Computed values

DFT (r2SCAN) gives chalcopyrite MgSiAs<sub>2</sub> (temperature: 300) a largest principal value of the r2SCAN BTE lattice thermal conductivity tensor at 300 K of 21.49 W/m-K, a directionally averaged lattice thermal conductivity κ<sub>l</sub> at 300 K for a monoisotopic composition (Peierls–Boltzmann equation, r2SCAN) of 21.47 W/m-K, a four-phonon contribution to the total scattering rate of heat-carrying phonons at 300 K (BTE, r2SCAN) of 10.1 %, a phonon mean free path at 50% cumulative lattice thermal conductivity at 300 K (BTE, r2SCAN) of 232.3 nm, a κ<sub>L</sub> along a at 300 K (BTE, r2SCAN) of 21.10 W/m-K and a lattice thermal conductivity along the b axis at 300 K (BTE, r2SCAN) of 21.10 W/m-K.
r2SCAN+rVV10 gives Sc1 Se3 Y1 (Cmcm) a largest principal value of the r2SCAN BTE lattice thermal conductivity tensor at 300 K of 3.54 W/m-K.
r2SCAN+rVV10 predicts that CsRbCdSnTe4 (P-42c) has a largest principal value of the r2SCAN BTE lattice thermal conductivity tensor at 300 K of 1.28 W/m-K.
r2SCAN+rVV10 predicts that Mg1 Sb2 Te4 (R-3m) has a largest principal value of the r2SCAN BTE lattice thermal conductivity tensor at 300 K of 2.02 W/m-K.
DFT (r2SCAN) gives Co3 O6 Y1 (C2/m) (temperature: 300) a largest principal value of the r2SCAN BTE lattice thermal conductivity tensor at 300 K of 44.56 W/m-K, a directionally averaged lattice thermal conductivity κ<sub>l</sub> at 300 K for a monoisotopic composition (Peierls–Boltzmann equation, r2SCAN) of 31.40 W/m-K, a four-phonon contribution to the total scattering rate of heat-carrying phonons at 300 K (BTE, r2SCAN) of 3.6 %, a phonon mean free path at 50% cumulative lattice thermal conductivity at 300 K (BTE, r2SCAN) of 35.9 nm, a κ<sub>L</sub> along a at 300 K (BTE, r2SCAN) of 44.54 W/m-K and a lattice thermal conductivity along the b axis at 300 K (BTE, r2SCAN) of 34.72 W/m-K.
DFT (r2SCAN) predicts that ordered Ge<sub>0.5</sub>Si<sub>0.5</sub>O<sub>2</sub> (Cmmm) (temperature: 300, grain: 20) has a largest principal value of the r2SCAN BTE lattice thermal conductivity tensor at 300 K of 70.01 W/m-K, a directionally averaged lattice thermal conductivity κ<sub>l</sub> at 300 K for a monoisotopic composition (Peierls–Boltzmann equation, r2SCAN) of 56.54 W/m-K, a four-phonon contribution to the total scattering rate of heat-carrying phonons at 300 K (BTE, r2SCAN) of 2.0 %, a phonon mean free path at 50% cumulative lattice thermal conductivity at 300 K (BTE, r2SCAN) of 65.8 nm, a κ<sub>L</sub> along a at 300 K (BTE, r2SCAN) of 42.76 W/m-K and a lattice thermal conductivity along the b axis at 300 K (BTE, r2SCAN) of 49.19 W/m-K.
DFT (r2SCAN) gives B2 C6 Ca1 (Fmm2) a largest principal value of the r2SCAN BTE lattice thermal conductivity tensor at 300 K of 83.43 W/m-K.
r2SCAN+rVV10 predicts that Ga4SnSb2Se (I-42m) has a largest principal value of the r2SCAN BTE lattice thermal conductivity tensor at 300 K of 11.67 W/m-K.